Calculated properties

compound & space group & method & unit cell volume (Z = 2) [Å³] & volume per atom [Å³] \\
\hline
orthorhombic CaCl2 & Pnnm & DFT (LDA) & 154.6 & 25.77 \\